* monoclinic C$_{12}$H$_6$Br$_4$ (C2/c, No. 15): r2SCAN+rVV10 energy above the convex hull 190 meV atom⁻¹, cohesion energy 5.05 eV per atom, density 2.51 g/cm3
* triclinic Ba(NH$_3$)$_2$Se$_2$ (P-1, No. 2): r2SCAN+rVV10 energy above the convex hull 10 meV atom⁻¹, cohesion energy 3.54 eV per atom, density 3.52 g/cm3
* triclinic C$_{22}$H$_{22}$Ag$_2$N$_8$O$_6$S$_2$ (P-1, No. 2): r2SCAN+rVV10 energy above the convex hull 224 meV atom⁻¹, cohesion energy 4.87 eV per atom, density 2.07 g/cm3
* monoclinic Mg(BF$_4$)F (C2/c, No. 15): r²SCAN energy above the convex hull 16 meV atom⁻¹, cohesion energy 5.15 eV per atom, density 2.66 g/cm3
* monoclinic bismuth metaphosphate (P2$_1$/c, No. 14): r²SCAN energy above the convex hull 0.0 meV atom⁻¹, cohesion energy 5.09 eV per atom, density 4.31 g/cm3, formation energy per atom including spin-orbit coupling -2.119 eV per atom
* trigonal BiZrTaO$_6$ (P-31c, No. 163): r²SCAN energy above the convex hull 77 meV atom⁻¹, cohesion energy 6.45 eV per atom, density 7.71 g/cm3, formation energy per atom including spin-orbit coupling -2.726 eV per atom
* rhombohedral arsenic trisulfide (R-3m, No. 166): r2SCAN+rVV10 energy above the convex hull 100 meV atom⁻¹, cohesion energy 3.14 eV per atom, density 4.01 g/cm3 [experiment: As2S3 (orpiment, P21/c): density 3.48 g/cm³ (calculated from X-ray cell); As2S3 (phase not stated): cohesive energy 3.32 eV per atom (heats of formation)]
* Li2CaSnS4 (I-42m): r²SCAN energy above the convex hull 40 meV atom⁻¹, cohesion energy 3.90 eV per atom, density 2.90 g/cm3, formation energy per atom including spin-orbit coupling -1.363 eV per atom
* triclinic TmWO$_4$Cl (P-1, No. 2): r²SCAN (remark: 4f levels left out) energy above the convex hull 0.0 meV atom⁻¹, density 6.36 g/cm3, formation energy per atom including spin-orbit coupling -2.843 eV per atom
* C5H8FNO2 (P212121): r2SCAN+rVV10 energy above the convex hull 201 meV atom⁻¹, cohesion energy 4.55 eV per atom, density 1.65 g/cm3
* cubic Ba$_2$SrMoO$_6$ (Fm-3m, No. 225): r²SCAN energy above the convex hull 24 meV atom⁻¹, cohesion energy 5.70 eV per atom, density 5.79 g/cm3
* triclinic SrI$_3$ (P-1, No. 2): r2SCAN+rVV10 energy above the convex hull 51 meV atom⁻¹, cohesion energy 2.98 eV per atom, density 4.56 g/cm3, formation energy per atom including spin-orbit coupling -1.394 eV per atom
* rhombohedral FrAtBr$_2$ (R-3m, No. 166): r2SCAN+rVV10 energy above the convex hull 0.0 meV atom⁻¹, density 6.05 g/cm3, formation energy per atom including spin-orbit coupling -1.147 eV per atom
* rhombohedral NaLaPo$_2$ (R-3m, No. 166): r2SCAN+rVV10 energy above the convex hull 0.0 meV atom⁻¹, cohesion energy 3.94 eV per atom, density 6.63 g/cm3, formation energy per atom including spin-orbit coupling -1.285 eV per atom
* trigonal TlPbPuBr$_6$ (P-31c, No. 163): r2SCAN+U energy above the convex hull 20 meV atom⁻¹, density 5.29 g/cm3
* monoclinic BSeCl (C2/m, No. 12): r2SCAN+rVV10 energy above the convex hull 58 meV atom⁻¹, cohesion energy 4.01 eV per atom, density 2.90 g/cm3
* NaCo2F6 (C2/m, #12): r2SCAN+U energy above the convex hull 45 meV atom⁻¹, density 3.72 g/cm3
* monoclinic MgCoBr$_4$ (C2/m, No. 12): r2SCAN+U+rVV10 energy above the convex hull 4 meV atom⁻¹, density 4.35 g/cm3
* triclinic C$_{22}$H$_{26}$Br$_2$CuN$_2$O$_4$ (P-1, No. 2): r2SCAN+rVV10 energy above the convex hull 258 meV atom⁻¹, cohesion energy 4.68 eV per atom, density 1.85 g/cm3
* trigonal Sr$_3$VSi$_2$O$_8$ (P-3m1, No. 164): r2SCAN+U energy above the convex hull 4 meV atom⁻¹, density 4.57 g/cm3
* tetragonal K$_2$IF (P4/nmm, No. 129): r2SCAN+rVV10 energy above the convex hull 3 meV atom⁻¹, cohesion energy 3.37 eV per atom, density 3.09 g/cm3, formation energy per atom including spin-orbit coupling -2.320 eV per atom
* monoclinic TlAgScCl$_5$ (C2/c, No. 15): r2SCAN+rVV10 energy above the convex hull 37 meV atom⁻¹, cohesion energy 3.75 eV per atom, density 4.26 g/cm3, formation energy per atom including spin-orbit coupling -1.687 eV per atom
* K5OsO6 (C2/m): r²SCAN energy above the convex hull 0.0 meV atom⁻¹, cohesion energy 4.00 eV per atom, density 4.04 g/cm3, formation energy per atom including spin-orbit coupling -1.548 eV per atom
* monoclinic CsScP$_2$Se$_3$S$_4$ (C2, No. 5): r2SCAN+rVV10 energy above the convex hull 2 meV atom⁻¹, cohesion energy 3.88 eV per atom, density 3.32 g/cm3
* Cu2RuO5 (C2/m): r2SCAN+U energy above the convex hull 90 meV atom⁻¹, density 4.82 g/cm3
* hexagonal RbLa$_2$C$_6$O$_6$N$_6$Cl (P6$_3$/m, No. 176): r²SCAN energy above the convex hull 11 meV atom⁻¹, cohesion energy 6.02 eV per atom, density 3.69 g/cm3
* monoclinic Li$_2$MgPdO$_4$ (P2/m, No. 10): r²SCAN energy above the convex hull 30 meV atom⁻¹, cohesion energy 4.34 eV per atom, density 4.73 g/cm3
* triclinic C$_6$H$_6$CdN$_4$O$_4$ (P-1, No. 2): r2SCAN+rVV10 energy above the convex hull 327 meV atom⁻¹, cohesion energy 4.70 eV per atom, density 2.34 g/cm3
* monoclinic CaCo(SO$_4$)$_2$ (C2/m, No. 12): r2SCAN+U energy above the convex hull 17 meV atom⁻¹, density 3.26 g/cm3
* rhombohedral MnTe$_6$O$_{13}$ (R-3, No. 148): r2SCAN+U energy above the convex hull 0.0 meV atom⁻¹, density 5.77 g/cm3, formation energy per atom including spin-orbit coupling -1.253 eV per atom
* triclinic MnGe$_3$Cl$_8$ (P1, No. 1): r2SCAN+U+rVV10 energy above the convex hull 47 meV atom⁻¹, density 2.98 g/cm3
* monoclinic Cs$_3$TlIn$_2$Br$_6$ (C2/m, No. 12): r2SCAN+rVV10 energy above the convex hull 77 meV atom⁻¹, cohesion energy 2.94 eV per atom, density 4.43 g/cm3, formation energy per atom including spin-orbit coupling -1.352 eV per atom